Q: What does r²SCAN give for rhombohedral intermetallic MgAgIn2 [#166]?
A: The unit cell volume (hexagonal axes) is 263.4 Å³ and the number of atoms in the cell is 12.

Q: What does PBEsol give for SiSeS [P4/mbm]?
A: The unit cell volume is 220.8 Å³, the number of atoms in the cell is 12 and the volume per atom is 18.40 Å³.

Q: What does PBEsol give for cubic intermetallic ScCuSn [#216]?
A: The unit cell volume is 232.7 Å³ and the number of formula units Z is 4.

Task: estimate the r²SCAN result for monoclinic cadmium mercury zinc sulfide CdHgZnS3 [#8].
Answer: unit cell volume 282.1 Å³ and number of formula units Z 2